Simulation summary

| Compound | Space group | Theory | Result |
|---|---|---|---|
| rhombohedral intermetallic Ag3ZnAl3 | R3m | r2SCAN | interband ε_2 at 0.5 eV 37; interband ε_2 at 0.75 eV 23; interband ε_2 at 1 eV 18; interband ε_2 at 1.25 eV 38; interband ε_2 at 1.5 eV 44; interband ε_2 at 2 eV 32 |
| tetragonal MgTaN2 (magnesium tantalum nitride) | I41/amd | r2SCAN | interband ε_2 at 0.5 eV 13; interband ε_2 at 0.75 eV 3.0; interband ε_2 at 1 eV 1.8; interband ε_2 at 1.25 eV 1.6; interband ε_2 at 1.5 eV 1.5; interband ε_2 at 2 eV 0.82 |
| hexagonal AsC2GeMn4 | P-6m2 | r2SCAN | interband ε_2 at 0.5 eV 41; interband ε_2 at 0.75 eV 46; interband ε_2 at 1 eV 37; interband ε_2 at 1.25 eV 35; interband ε_2 at 1.5 eV 29; interband ε_2 at 2 eV 22 |
| tetragonal intermetallic VMn2Fe5 | I4/mmm | r2SCAN | interband ε_2 at 0.5 eV 53; interband ε_2 at 0.75 eV 52; interband ε_2 at 1 eV 49; interband ε_2 at 1.25 eV 40; interband ε_2 at 1.5 eV 29; interband ε_2 at 2 eV 23 |
| orthorhombic Y6Rh2Ge (yttrium rhodium germanide) | Immm | r2SCAN | interband ε_2 at 3 eV 13; interband ε_2 at 5 eV 6.4 |
| orthorhombic intermetallic TiPt3Cu2 | Cmmm | r2SCAN | interband ε_2 at 3 eV 22; interband ε_2 at 5 eV 7.0 |
| tetragonal La2Pd3AgAs4 (lanthanum palladium silver arsenide) | P-4m2 | r2SCAN | interband ε_2 at 0.5 eV 50; interband ε_2 at 0.75 eV 34; interband ε_2 at 1 eV 29; interband ε_2 at 1.25 eV 19; interband ε_2 at 1.5 eV 12; interband ε_2 at 2 eV 15 |
| antiperovskite AlCSc3 | - | r2SCAN | interband ε_2 at 3 eV 13; interband ε_2 at 5 eV 8.3 |
| rhombohedral intermetallic Mg4Pd2PtAg | R-3m | r2SCAN | interband ε_2 at 3 eV 6.8; interband ε_2 at 5 eV 3.3 |
| rhombohedral intermetallic LaY2Pt9 | R-3m | r2SCAN | interband ε_2 at 0.5 eV 75; interband ε_2 at 0.75 eV 57; interband ε_2 at 1 eV 42; interband ε_2 at 1.25 eV 42; interband ε_2 at 1.5 eV 34; interband ε_2 at 2 eV 27 |
| orthorhombic intermetallic Ba2CuAl | Amm2 | r2SCAN | interband ε_2 at 0.5 eV 45; interband ε_2 at 0.75 eV 28; interband ε_2 at 1 eV 18; interband ε_2 at 1.25 eV 15; interband ε_2 at 1.5 eV 16; interband ε_2 at 2 eV 15 |
| orthorhombic intermetallic ScZrNi | Pnma | r2SCAN | interband ε_2 at 0.5 eV 51; interband ε_2 at 0.75 eV 29; interband ε_2 at 1 eV 26; interband ε_2 at 1.25 eV 28; interband ε_2 at 1.5 eV 25; interband ε_2 at 2 eV 17 |
| monoclinic intermetallic TiPt8Cu2 | C2/m | r2SCAN | interband ε_2 at 3 eV 17; interband ε_2 at 5 eV 5.5 |
| LaAu4Al4 | P42/nmc | r2SCAN | interband ε_2 at 3 eV 12; interband ε_2 at 5 eV 5.5 |
| LaYNi | P21/m | r2SCAN | interband ε_2 at 0.5 eV 73; interband ε_2 at 0.75 eV 42; interband ε_2 at 1 eV 28; interband ε_2 at 1.25 eV 27; interband ε_2 at 1.5 eV 27; interband ε_2 at 2 eV 18 |
| La2CuAgAs2O2 | P-4m2 | r2SCAN | interband ε_2 at 0.5 eV 18; interband ε_2 at 0.75 eV 11; interband ε_2 at 1 eV 1.3; interband ε_2 at 1.25 eV 0.91; interband ε_2 at 1.5 eV 1.1; interband ε_2 at 2 eV 1.9 |